1. tetragonal Mo3 Nb2 Zr1 (space group P4/mmm): DFT-r2SCAN intrinsic resistivity at 300 K 13 μΩ·cm
2. tetragonal Ag2 Ga1 La1 Pt1 (space group I4mm), at the lattice parameters of Mg₂LaPtGa: DFT-PBEsol intrinsic resistivity at 300 K 25 μΩ·cm
3. tetragonal Ga1 La1 N1 Pt1 (space group P4/nmm): DFT-PBEsol intrinsic resistivity at 300 K 27 μΩ·cm
4. cubic La3 O1 Sn1 (space group Pm3̄m): DFT-r2SCAN intrinsic resistivity at 300 K 42 μΩ·cm